Simulation summary

Formula	Space group	Method	Remark	ΔHf [eV atom⁻¹]
tetragonal Ir4AuSn5	P4/mmm	DFT-LDA	doubtful: it includes the strain energy of another functional's geometry	0.04
rhombohedral TiVO3	R3c	r2SCAN+rVV10	doubtful: it includes the strain energy of another functional's geometry	-3.08